{"compound": "AgAl3O5", "space_group": "P-6m2", "method": "DFT-r2SCAN", "cell volume [Å³]": 87.48, "number of formula units Z": 1}
{"compound": "Be₂AlPN₄", "space_group": "Pmn2₁, #31", "method": "r²SCAN+rVV10", "cell volume [Å³]": 133.8, "number of atoms in the cell": 16, "volume per atom [Å³]": 8.360}
{"compound": "NiAs-type nickel(II) telluride", "method": "DFT-PBEsol", "volume of the conventional unit cell [Å³]": 70.75, "number of formula units Z": 2}
{"compound": "WPt₂Cu", "space_group": "Pmmm, #47", "method": "optB88-vdW", "volume of the unit cell (4 atoms) [Å³]": 59.15}
{"compound": "rubidium lead trichloride (RbPbCl₃)", "space_group": "Pnma, #62", "method": "r²SCAN+rVV10", "unit cell volume [Å³]": 588.4, "number of atoms in the cell": 20, "volume per atom [Å³]": 29.42}
{"compound": "rock-salt PbSe", "space_group": "Fm-3m", "method": "rev-vdW-DF2", "volume of the unit cell (Z = 4) [Å³]": 234.4}
{"compound": "Nb2C", "space_group": "P-3m1", "method": "SevenNet-l3i5 (machine-learned potential)", "unit-cell volume [Å³]": 42.93, "number of formula units Z": 1}
{"compound": "α-zirconium monosilicide", "space_group": "Pnma, #62", "method": "DFT-r2SCAN", "unit-cell volume (8 atoms) [Å³]": 141.3}
{"compound": "β-pyrochlore CsOs₂O₆", "method": "RPBE", "volume of the unit cell (Z = 8) [Å³]": 1101}
{"compound": "AgO", "space_group": "P21/c", "method": "DFT-PBE", "remark": "doubtful: it relaxed to a cell whose proportions differ from the given one's by over 8%", "volume of the conventional unit cell (Z = 4) [Å³]": 114.5}
{"compound": "fluorite-type stannic oxide", "method": "DFT-PBE", "unit cell volume [Å³]": 134.9, "number of atoms in the cell": 12}
{"compound": "RuNiGeSi", "space_group": "Pm, #6", "method": "DFT-r2SCAN", "conventional cell volume [Å³]": 107.3, "number of atoms in the cell": 8}